When LaPdBi in F-43m is calculated with DFT-PBE, the formation energy is -0.99 eV/atom. When LuY2O4I in C2/m is calculated with hybrid DFT (HSE06), the formation energy is -3.37 eV/atom. We ran r²SCAN+rVV10 on Li2ZnSe2 in P2/m and found that its formation energy is -1.15 eV/atom. We ran PET-MAD-S 1.6 (machine-learned potential) on PdAg2Sn in Fm-3m and found that its formation energy is -0.01 eV/atom. We ran DFT (LDA) on half-Heusler HfPtGe and found that its formation energy is -1.02 eV/atom. When L10 PtCd is calculated with SevenNet-l3i5 (machine-learned potential), the formation energy is -0.33 eV/atom. Experimentally, NaVO3 (monoclinic, C2/c) has a formation enthalpy of -1191.6 kJ/mol (298 K). We ran r²SCAN+rVV10 on β-NaVO3 in Pnma and found that its formation energy is -2.51 eV/atom. When TaInSeS in Pmm2 ((3,3) superlattice) is calculated with MACE-MPA-0 (machine-learned potential), the formation energy is -0.77 eV/atom. We ran DFT-PBEsol on La4I9Br3 in P1 and found that its formation energy is -1.65 eV/atom. When K5Cu2Cl8 in Immm is calculated with r²SCAN+rVV10, the formation energy is -1.71 eV/atom. When gamma-TiH in P42/mmc is calculated with DFT (r2SCAN), the formation energy is -0.42 eV/atom. We ran LAK on NaZnP in P-62m and found that its formation energy is -0.44 eV/atom.